Simulation summary

r2SCAN+D3 run on tetragonal BaRhN (P4/mmm) finished: range of the plasma energy ħω_p over all directions (highest minus lowest) = 7.78 eV